Simulation summary

tetragonal Ag<sub>2</sub>BiGaS<sub>4</sub> in I-42m, No. 121 was studied in MACE-MPA-0 (machine-learned potential), where its unit-cell volume equals 403.1 Å³, its number of atoms in the cell equals 16 and its volume per atom equals 25.19 Å³.
tetragonal ScInN<sub>2</sub> in P-4m2, No. 115 was studied in PET-OMat-S (machine-learned potential), where its unit-cell volume equals 61.51 Å³ and its number of formula units Z equals 1.
SmCo2Zn in P63/mmc was studied in DFT-PBE, where its unit-cell volume (Z = 6) equals 382.6 Å³.
orthorhombic AuCu<sub>4</sub>Mg<sub>2</sub>Zn<sub>2</sub> in Imm2, No. 44 was studied in DFT-r2SCAN, where its unit-cell volume equals 253.6 Å³, its number of atoms in the cell equals 18 and its volume per atom equals 14.09 Å³.